| formula | space group | functional | remark | result |
|---|---|---|---|---|
| AlMnCa$_{2}$O$_{5}$ | Pnma | r2SCAN+U | the magnetic order is undecided | total spin moment 4.00 μB per formula unit |
| MnLi$_{2}$C | P6/mmm | DFT (r2SCAN) | - | total spin moment 0.00 μB/formula unit |
| HgCuSBr | Pmc2$_{1}$ | r2SCAN+D4 | - | magnetic moment per formula unit 0.00 μB |
| Nd3FeO6 (neodymium iron oxide) | Cmc2_1 | r2SCAN+U | 4f moments left out | magnetic moment 5.0 μB per formula unit |
| CsNO$_{2}$ | Cmcm | r2SCAN+rVV10 | - | total spin moment 0.00 μB per formula unit |
| IrHfGe | P-62m | DFT (r2SCAN) | - | total moment μ$_{tot}$ 0.00 μB per formula unit |
| BaSrNiF6 | Aea2 | DFT (r2SCAN) | another spin order may be lower | magnetic moment per formula unit 2.00 μB |
| MnRaSbF | P4/nmm | SOGGA | not the ground state | total magnetic moment 3.79 μB per formula unit |
| NiCoTa | I4mm | MVS | another spin order may be lower | total magnetic moment 0.55 μB/formula unit |
| B20 FeGe | - | hybrid DFT (HSE06) | - | total spin moment 2.30 μB/formula unit |
| Al$_{3}$CuZn$_{2}$Sm$_{6}$ | Cmmm | DFT-PBEsol | another spin order may be lower | magnetic moment 35.55 μB/formula unit |
| SrCa3Ni4 | P3m1 | BLYP | - | total magnetic moment 0.40 μB/formula unit |
| PbGeS$_{2}$ | Pmc2$_{1}$ | HSE06+D3 | - | net moment per formula unit 0.00 μB |
| MnSiN$_{2}$ | P6$_{3}$/mmc | rMS-RPBEl | not the ground state | net moment per formula unit 2.99 μB |
| Ta3WNi4B4 | Pmm2 | DFT (r2SCAN) | - | total spin moment per formula unit 0.00 μB |
| FeCa$_{2}$O$_{3}$Cl | P4/nmm | optB88-vdW | other calculations of this phase find no net moment | total spin moment 4.21 μB/formula unit |